Computed values

## K2CaMgP2 (P-4m2)
r2SCAN results
lowest optical-branch frequency at the BZ center (negative for an imaginary mode): 83.82 cm-1
average lattice thermal conductivity at 300 K: 2.005 W m⁻¹ K⁻¹
lattice thermal conductivity perpendicular to the c axis at 300 K: 2.255 W m⁻¹ K⁻¹
κ$_L$,c(300 K): 1.505 W m⁻¹ K⁻¹
direction-averaged lattice contribution to the thermal conductivity at 300 K with every element isotopically pure: 2.017 W m⁻¹ K⁻¹

## MgLa4Ga (P4/mmm)
PBEsol results
lowest optical-branch frequency at the BZ center (negative for an imaginary mode): 31.91 cm-1